First-principles data

formula & symmetry & method & remark & result \\
\hline
Ga2STe2 & C2/m, No. 12 & LDA & doubtful: it includes the strain energy of another functional's geometry & formation energy -0.41 eV per atom \\
Zn7Mg2Ca3 & R-3m, No. 166 & r²SCAN & - & field gradient Vzz (Mg) -0.49 ×10²¹ V/m²; field gradient's asymmetry (Mg) 0.00; quadrupole coupling size (Mg) 2.33 MHz; highest NQR line (Mg) 0.700 MHz \\